| formula | space group | system | theory | WF [eV] |
|---|---|---|---|---|
| Nd₂SiS | I4₁/amd | (001) facet | r²SCAN+rVV10 | 3.6 |